Calculated properties

Within r2SCAN, hexagonal ZrN (P6₃/mmc) is found to have a cell volume of 96.64 Å³ and a number of formula units Z of 4.
cubic CdTe (Pm3̄n) was studied in r2SCAN+rVV10, where its unit cell volume (12 atoms) equals 520.0 Å³.
trigonal GeSiSe₃ (P3̄1m) was studied in r2SCAN+rVV10, where its unit-cell volume (Z = 2) equals 233.4 Å³.
Hg4SSe2Te (Pm) was studied in Stillinger-Weber (force field), where its cell volume equals 228.8 Å³ and its number of formula units Z equals 1.
Within LDA, orthorhombic SrCaMgAsSb (Cmc2₁) is found to have a conventional cell volume of 555.3 Å³ and a number of formula units Z of 4.
Ca6RuPd2 (P-62m) was studied in r2SCAN, where its unit-cell volume equals 235.1 Å³ and its number of formula units Z equals 1.
Fe2Al2Si3 (P-1) was studied in r2SCAN, where its unit cell volume equals 177.5 Å³, its number of formula units Z equals 2 and its volume per atom equals 12.68 Å³.
211 MAX phase Zr₂AlC was studied in HSE06, where its unit cell volume equals 137.8 Å³, its number of formula units Z equals 2 and its volume per atom equals 17.23 Å³.
Within r2SCAN, tetragonal MgCdSi₂P₄ (I4̄) is found to have a conventional cell volume of 336.7 Å³, a number of formula units Z of 2 and a volume per atom of 21.04 Å³.
Within RPBE, rutile TiO₂ is found to have a unit cell volume (6 atoms) of 65.63 Å³.
MgPt2Ni (Cmmm) was studied in MACE-MPA-0 (machine-learned potential), where its volume of the unit cell equals 115.3 Å³ and its number of formula units Z equals 2.
Within r2SCAN+rVV10, Cs3(SeO4)F (P-43m) is found to have a unit cell volume (Z = 1) of 215.2 Å³.
Within MACE-MPA-0+D3(BJ) (machine-learned potential), Ti2Sn3S10 (C2/m) is found to have a unit cell volume (30 atoms) of 619.1 Å³.
Within r2SCAN+rVV10, tetragonal NaCuIn₂Te₄ (I4̄) is found to have a cell volume of 534.2 Å³ and a number of formula units Z of 2.
Sn5S3Se2 (Immm) was studied in PBEsol, where its cell volume V equals 493.8 Å³ and its number of formula units Z equals 2.
Within HSE06, Mo2O3 (R-3c) is found to have a conventional cell volume (hexagonal axes) of 321.9 Å³ and a number of formula units Z of 6.